[the study of a defect (r2SCAN+rVV10, against HSE06's band edges)] Cu2ZnSnTe2Se2 (C2), interstitial S: defect formation energy at mid-gap under the most favorable growth conditions = 1.76 eV, interstitial E_f at E_F = E_g/2 (elemental chemical potential) = 1.10 eV
[the study of a defect (r2SCAN, against HSE06's band edges)] Sn2GeSi (I-42d), V on Sn's site: defect formation energy at mid-gap under the most favorable growth conditions = 2.63 eV
[the study of a defect (r2SCAN+rVV10, against HSE06's band edges)] tetragonal AgCd2AlTe4 (I-42m, No. 121), Mn in an interstitial position: defect formation energy at mid-gap under the most favorable growth conditions = 1.77 eV, interstitial E_f at E_F = E_g/2 (elemental chemical potential) = 0.97 eV
[the study of a defect (r2SCAN, against HSE06's band edges)] monoclinic Cd2Si2As3P (C2, No. 5), Ni in an interstitial position: defect formation energy at mid-gap under the most favorable growth conditions = 1.60 eV, interstitial E_f at E_F = E_g/2 (elemental chemical potential) = 0.96 eV
[the study of a defect (r2SCAN, against HSE06's band edges)] ν-DyBO3 (P-1), interstitial Li: defect formation energy at mid-gap under the most favorable growth conditions = 0.27 eV, interstitial E_f at E_F = E_g/2 (elemental chemical potential) = -0.68 eV